DFT results

Calculations on CdGaAsS (R3m) with r²SCAN yield a Δa/a (%) per 1% ΔV/V of 0.36 and a percent change in lattice parameter c per 1% change in volume of 0.28.
Calculations on Ca5Ga6O14 (Cmc2_1) with r²SCAN yield a Δa/a (%) per 1% ΔV/V of 0.33, a Δb/b (%) per 1% ΔV/V of 0.33 and a percent change in lattice parameter c per 1% change in volume of 0.34.
With r²SCAN, we obtain for SrRuO4 (I4_1/a) a Δa/a (%) per 1% ΔV/V of 0.28 and a percent change in lattice parameter c per 1% change in volume of 0.45.
Calculations on α-PbO2-type GeO2 (Pbcn) with r²SCAN yield a Δa/a (%) per 1% ΔV/V of 0.37, a Δb/b (%) per 1% ΔV/V of 0.35 and a percent change in lattice parameter c per 1% change in volume of 0.28.
With r²SCAN, we obtain for Al7C3N3 (P6_3mc) a Δa/a (%) per 1% ΔV/V of 0.34 and a percent change in lattice parameter c per 1% change in volume of 0.33.
With r²SCAN+rVV10, we obtain for Sb2TeSe2 (R3m) a Δa/a (%) per 1% ΔV/V of 0.16 and a percent change in lattice parameter c per 1% change in volume of 0.67.
With r²SCAN, we obtain for γ-TiCu (P4/nmm) a Δa/a (%) per 1% ΔV/V of 0.35 and a percent change in lattice parameter c per 1% change in volume of 0.31.
With r²SCAN, we obtain for DyPt2Ge2 (P4/nmm) (remark: In frozen waves, with the same functional and other k-points, the mode nearest to the one at 153 cm⁻¹ lies at 163, so that frequency is doubtful) a Δa/a (%) per 1% ΔV/V of 0.43 and a percent change in lattice parameter c per 1% change in volume of 0.14.
Calculations on SrVO3 (I4/mcm) with r²SCAN+U yield a Δa/a (%) per 1% ΔV/V of 0.30 and a percent change in lattice parameter c per 1% change in volume of 0.41.
Calculations on NiCu2Zn (P4/mmm) with r²SCAN yield a Δa/a (%) per 1% ΔV/V of 0.33 and a percent change in lattice parameter c per 1% change in volume of 0.34.
With r²SCAN+rVV10, we obtain for CdAlSbS (R3m) a Δa/a (%) per 1% ΔV/V of 0.35 and a percent change in lattice parameter c per 1% change in volume of 0.30.
Calculations on columbite-type MgV2O6 (Pbcn) with r²SCAN yield a Δa/a (%) per 1% ΔV/V of 0.30, a Δb/b (%) per 1% ΔV/V of 0.43 and a percent change in lattice parameter c per 1% change in volume of 0.27.
Calculations on GeAsSe (Pnna) with r²SCAN+rVV10 yield a Δa/a (%) per 1% ΔV/V of 0.07, a Δb/b (%) per 1% ΔV/V of 0.16 and a percent change in lattice parameter c per 1% change in volume of 0.77.
Calculations on TcO2 (P2_1/c) with r²SCAN yield a Δa/a (%) per 1% ΔV/V of 0.53, a Δb/b (%) per 1% ΔV/V of -0.01 and a percent change in lattice parameter c per 1% change in volume of 0.50.
Calculations on AgCoF5 (C2/c) with r²SCAN+U yield a Δa/a (%) per 1% ΔV/V of 0.21, a Δb/b (%) per 1% ΔV/V of 0.42 and a percent change in lattice parameter c per 1% change in volume of 0.38.
With r²SCAN, we obtain for Pd5GaAs (P4/mmm) a Δa/a (%) per 1% ΔV/V of 0.34 and a percent change in lattice parameter c per 1% change in volume of 0.33.
With r²SCAN, we obtain for Bi2TiO5 (Cmc2_1) a Δa/a (%) per 1% ΔV/V of 0.25, a Δb/b (%) per 1% ΔV/V of 0.30 and a percent change in lattice parameter c per 1% change in volume of 0.45.
With r²SCAN, we obtain for Ca2SnO4 (Pbam) a Δa/a (%) per 1% ΔV/V of 0.29, a Δb/b (%) per 1% ΔV/V of 0.43 and a percent change in lattice parameter c per 1% change in volume of 0.28.
With r²SCAN, we obtain for Nb3Au2 (I4/mmm) a Δa/a (%) per 1% ΔV/V of 0.33 and a percent change in lattice parameter c per 1% change in volume of 0.34.
Calculations on Sr2Ti6O13 (C2/m) with r²SCAN+U yield a Δa/a (%) per 1% ΔV/V of 0.59, a Δb/b (%) per 1% ΔV/V of 0.15 and a percent change in lattice parameter c per 1% change in volume of 0.29.
With r²SCAN, we obtain for Y10RhAl3 (P6_3/mmc) a Δa/a (%) per 1% ΔV/V of 0.39 and a percent change in lattice parameter c per 1% change in volume of 0.23.
With r²SCAN, we obtain for β-MoSi2 (P6_222) a Δa/a (%) per 1% ΔV/V of 0.36 and a percent change in lattice parameter c per 1% change in volume of 0.29.
With r²SCAN, we obtain for Zn2GeO4 (R-3) a Δa/a (%) per 1% ΔV/V of 0.37 and a percent change in lattice parameter c per 1% change in volume of 0.25.
Calculations on HfO2 (P4_2/nmc) with r²SCAN yield a Δa/a (%) per 1% ΔV/V of 0.24 and a percent change in lattice parameter c per 1% change in volume of 0.51.
With r²SCAN+rVV10, we obtain for 3R-MoSeS (R3m) a Δa/a (%) per 1% ΔV/V of 0.10 and a percent change in lattice parameter c per 1% change in volume of 0.80.
Calculations on AlB2-type TaB2 (P6/mmm) with r²SCAN yield a Δa/a (%) per 1% ΔV/V of 0.29 and a percent change in lattice parameter c per 1% change in volume of 0.41.
With r²SCAN, we obtain for TiCuSi (Pnma) a Δa/a (%) per 1% ΔV/V of 0.37, a Δb/b (%) per 1% ΔV/V of 0.30 and a percent change in lattice parameter c per 1% change in volume of 0.33.
Calculations on NaInSi2O6 clinopyroxene with r²SCAN yield a Δa/a (%) per 1% ΔV/V of 0.36, a Δb/b (%) per 1% ΔV/V of 0.39 and a percent change in lattice parameter c per 1% change in volume of 0.33.